First-principles data

Compound	Symmetry	Case	Theory	Remark	Result
hexagonal HfK2H6	P-62m, hexagonal	barium substituting for potassium	r²SCAN with HSE06 band edges	further charges may be stable	zero phonon line (hole capture at charge 0) 4.06 eV; relaxation energy (hole capture at charge 0) 0.31 eV; mean phonon energy (hole capture at charge 0) 92 meV; lower bound on the Huang Rhys factor (hole capture at charge 0) 3.4; classical barrier to nonradiative capture (hole capture at charge 0) 11.33 eV; emission peak if radiative (hole capture at charge 0) 3.75 eV
monoclinic CaGe4O9	C2, monoclinic	lithium substituting for calcium	r²SCAN with HSE06 band edges	-	zero phonon line (electron capture at charge 0) 3.57 eV; relaxation energy (electron capture at charge 0) 1.31 eV; mean phonon energy (electron capture at charge 0) 61 meV; lower bound on the Huang Rhys factor (electron capture at charge 0) 21.5; classical barrier to nonradiative capture (electron capture at charge 0) 0.97 eV; emission peak if radiative (electron capture at charge 0) 2.25 eV